Simulation summary

DFT-r2SCAN gives monoclinic Y2ZnSi (No. 11) an energy above hull of 16 meV/atom, a cohesive energy of 4.25 eV/atom, a states at Fermi level of 0.62 per eV per atom, an unenhanced Sommerfeld coefficient of 5.84 mJ/(mol K²) and a density of 4.92 g/cm³.
first-order quasi-harmonic phonons in HSE06 (with r2SCAN's k-mesh correction) gives tetragonal La3Ge6N11 (No. 100) a mean linear thermal expansion at 300 K by HSE06 of 4.4 10⁻⁶/K, a mean linear thermal expansion from 300 to 1000 K by HSE06 of 5.6 10⁻⁶/K, a mean Grüneisen parameter at 300 K by HSE06 of 0.72, a thermal pressure coefficient at 300 K by HSE06 of 1.52 MPa/K, a Reuss bulk modulus at 300 K by HSE06 of 114.6 GPa and a heat capacity at constant pressure at 300 K by HSE06 of 362 J/(mol K).
PBEsol+DMFT at 600 K with a fixed double counting predicts that tetragonal TiTa8 (No. 139) has a magnetic ions' share of the states at the poorer edge of the gap by DMFT, taken as 0 if there is no gap or a wide band sets it of 0.00 % and an electronic heat capacity coefficient by DMFT of 34.2 mJ/(mol K²).
DFT-r2SCAN predicts that tetragonal Rh3IrPt4 (No. 139) has an energy above hull of 50 meV/atom, a cohesive energy of 5.76 eV/atom, a states at Fermi level of 1.49 per eV per atom, an unenhanced Sommerfeld coefficient of 28.08 mJ/(mol K²), a density of 18.28 g/cm³ and a formation energy with spin-orbit coupling of 0.001 eV/atom.
r2SCAN+U gives InGeWO6 (P42nm) an isochoric heat capacity (50 K) of 18.9 J/(mol K), an isochoric heat capacity (100 K) of 59.4 J/(mol K), an isochoric heat capacity (200 K) of 126.0 J/(mol K), an isochoric heat capacity (298 K) of 164.7 J/(mol K), an isochoric heat capacity (600 K) of 205.2 J/(mol K) and an isochoric heat capacity (1000 K) of 216.9 J/(mol K).
r2SCAN+DMFT at 600 K with a fixed double counting gives Ti4MnIn2Al (P4/mmm) (double counting: fixed, bands: r2scan, kelvin: 600) a magnetic ions' share of the states at the poorer edge of the gap by DMFT, taken as 0 if there is no gap or a wide band sets it of 0.00 % and an electronic heat capacity coefficient by DMFT of 13.6 mJ/(mol K²).
PBEsol+DMFT gives tetragonal Ti2MnFeIr2Al2 (No. 115) (at the lattice parameters of Hf2MnFeIr2Al2) an electronic heat capacity coefficient γ of 41.816 mJ/(mol K²).
DFT-r2SCAN gives triclinic Cu3Ag (No. 2) an energy above hull of 93 meV/atom, a cohesive energy of 3.55 eV/atom, a states at Fermi level of 0.28 per eV per atom, an unenhanced Sommerfeld coefficient of 2.64 mJ/(mol K²) and a density of 9.56 g/cm³.
PBEsol+DMFT gives orthorhombic LaPdPtGe2 (No. 22) (I-4m2 atomic arrangement) an electronic heat capacity coefficient γ of 6.480 mJ/(mol K²).
DFT-r2SCAN predicts that rhombohedral Li4Pu3ZrS8 (No. 166) has an energy above hull of 45 meV/atom, a cohesive energy of 4.69 eV/atom, a states at Fermi level of 0.48 per eV per atom, an unenhanced Sommerfeld coefficient of 18.2 mJ/(mol K²), a density of 5.58 g/cm³ and a formation energy with spin-orbit coupling of -1.851 eV/atom.
DFT-r2SCAN gives hexagonal Ba5Pu3O12 (No. 189) an energy above hull of 8 meV/atom, a cohesive energy of 5.87 eV/atom, a states at Fermi level of 0.37 per eV per atom, an unenhanced Sommerfeld coefficient of 17.6 mJ/(mol K²), a density of 7.48 g/cm³ and a formation energy with spin-orbit coupling of -3.211 eV/atom.
DFT-r2SCAN gives orthorhombic Au4Al (No. 65) an energy above hull of 22 meV/atom, a cohesive energy of 3.65 eV/atom, a states at Fermi level of 0.27 per eV per atom, an unenhanced Sommerfeld coefficient of 3.20 mJ/(mol K²), a density of 14.96 g/cm³ and a formation energy with spin-orbit coupling of -0.191 eV/atom. Measurements on Au4Al (cubic, P4132) find a density of 16.2 g/cm³.
r2SCAN+rVV10 gives triclinic Ba8Pd2As (No. 2) an energy above hull of 56 meV/atom, a cohesive energy of 3.20 eV/atom, a states at Fermi level of 0.56 per eV per atom, an unenhanced Sommerfeld coefficient of 14.4 mJ/(mol K²) and a density of 4.80 g/cm³.
DFT-r2SCAN gives hexagonal NbAlB4 (No. 191) an energy above hull of 22 meV/atom, a cohesive energy of 6.21 eV/atom, a states at Fermi level of 0.12 per eV per atom, an unenhanced Sommerfeld coefficient of 1.68 mJ/(mol K²) and a density of 5.10 g/cm³.
PBEsol+DMFT gives tetragonal MnFeB2 (No. 109) an electronic heat capacity coefficient γ of 48.40 mJ/(mol K²).
r2SCAN, harmonic predicts that pyrochlore samarium zirconate (Sm2Zr2O7) has a ratio of the lowest phonon gap's upper edge to its lower (1 if there is no gap) by r2SCAN of 1.04, a zero-point energy by r2SCAN of 59.6 meV per atom and a vibrational entropy at 298 K by r2SCAN of 248 J/(mol K).
r2SCAN+rVV10 predicts that Cs2Hg2SnBr4 (I4/mmm) has an energy above hull of 27 meV/atom, a cohesive energy of 2.57 eV/atom, a states at Fermi level of 0.03 per eV per atom, an unenhanced Sommerfeld coefficient of 0.63 mJ/(mol K²), a density of 5.85 g/cm³ and a formation energy with spin-orbit coupling of -1.172 eV/atom.
PBEsol+DMFT predicts that Sc4PdPt2Ga (R-3m) has an electronic heat capacity coefficient γ of 11.632 mJ/(mol K²).
PBEsol+DMFT predicts that Ni5Ag3 (Cmmm) has an electronic heat capacity coefficient γ of 129.84 mJ/(mol K²).
DFT-r2SCAN gives Heusler Co2MnGa a vibrational entropy (50 K) of 4.4 J/(mol K), a vibrational entropy (100 K) of 24.4 J/(mol K), a vibrational entropy (200 K) of 70.8 J/(mol K), a vibrational entropy (298 K) of 105.2 J/(mol K), a vibrational entropy (600 K) of 171.6 J/(mol K) and a vibrational entropy (1000 K) of 222.0 J/(mol K).
DFT-r2SCAN predicts that full-Heusler Ru2CrAl (No. 225) has an energy above hull of 6 meV/atom, a cohesive energy of 5.29 eV/atom, a states at Fermi level of 0.72 per eV per atom, an unenhanced Sommerfeld coefficient of 6.80 mJ/(mol K²) and a density of 8.92 g/cm³.
DFT-r2SCAN predicts that orthorhombic silver tetrafluoroaurate (AgAuF4) (No. 70) has a vibrational entropy (50 K) of 32.4 J/(mol K), a vibrational entropy (100 K) of 76.2 J/(mol K), a vibrational entropy (200 K) of 144.6 J/(mol K), a vibrational entropy (298 K) of 193.8 J/(mol K), a vibrational entropy (600 K) of 290.4 J/(mol K) and a vibrational entropy (1000 K) of 365.4 J/(mol K).
DFT-r2SCAN predicts that MnNi2Zn (Fm-3m) has an energy above hull of 0.0 meV/atom, a cohesive energy of 3.78 eV/atom, a states at Fermi level of 0.25 per eV per atom, an unenhanced Sommerfeld coefficient of 2.40 mJ/(mol K²) and a density of 8.30 g/cm³.
DFT-r2SCAN gives triclinic AgSF (No. 2) an energy above hull of 76 meV/atom, a cohesive energy of 2.97 eV/atom, a states at Fermi level of 0.14 per eV per atom, an unenhanced Sommerfeld coefficient of 0.99 mJ/(mol K²) and a density of 5.15 g/cm³.
PBEsol+DMFT predicts that orthorhombic ZrV5Ga2N2 (No. 38) has an electronic heat capacity coefficient γ of 24.58 mJ/(mol K²).
DFT-r2SCAN predicts that skutterudite rhodium triantimonide (RhSb3) has an isochoric heat capacity (50 K) of 31.2 J/(mol K), an isochoric heat capacity (100 K) of 68.0 J/(mol K), an isochoric heat capacity (200 K) of 89.6 J/(mol K), an isochoric heat capacity (298 K) of 95.2 J/(mol K), an isochoric heat capacity (600 K) of 98.4 J/(mol K) and an isochoric heat capacity (1000 K) of 99.2 J/(mol K).
DFT-r2SCAN gives orthorhombic dicobalt carbide (Co2C) (No. 58) an isochoric heat capacity (50 K) of 6.9 J/(mol K), an isochoric heat capacity (100 K) of 25.2 J/(mol K), an isochoric heat capacity (200 K) of 46.8 J/(mol K), an isochoric heat capacity (298 K) of 57.9 J/(mol K), an isochoric heat capacity (600 K) of 69.6 J/(mol K) and an isochoric heat capacity (1000 K) of 72.9 J/(mol K).
DFT-r2SCAN gives tetragonal V5Fe4Zn (No. 123) an energy above hull of 68 meV/atom, a cohesive energy of 4.39 eV/atom, a states at Fermi level of 0.46 per eV per atom, an unenhanced Sommerfeld coefficient of 10.8 mJ/(mol K²) and a density of 6.85 g/cm³.
DFT-r2SCAN gives orthorhombic AgCuSbO4 (No. 74) an isochoric heat capacity (50 K) of 30.1 J/(mol K), an isochoric heat capacity (100 K) of 62.3 J/(mol K), an isochoric heat capacity (200 K) of 110.6 J/(mol K), an isochoric heat capacity (298 K) of 137.2 J/(mol K), an isochoric heat capacity (600 K) of 163.8 J/(mol K) and an isochoric heat capacity (1000 K) of 170.1 J/(mol K).
DFT-r2SCAN predicts that tetragonal ScMg14Zn (No. 123) has an energy above hull of 62 meV/atom, a cohesive energy of 1.83 eV/atom, a states at Fermi level of 0.41 per eV per atom, an unenhanced Sommerfeld coefficient of 15.5 mJ/(mol K²) and a density of 2.13 g/cm³.
DFT-r2SCAN gives orthorhombic lead uranate (PbUO4) (No. 57) a vibrational entropy (50 K) of 25.2 J/(mol K), a vibrational entropy (100 K) of 62.4 J/(mol K), a vibrational entropy (200 K) of 125.4 J/(mol K), a vibrational entropy (298 K) of 172.2 J/(mol K), a vibrational entropy (600 K) of 267.0 J/(mol K) and a vibrational entropy (1000 K) of 341.4 J/(mol K).
PBEsol+DMFT predicts that hexagonal ZrMoSe4 (No. 187) (remark: doubtful: differences from other cells or methods may come from unequal k-meshes, smearings or other settings) has an electronic heat capacity coefficient γ of 2.760 mJ/(mol K²).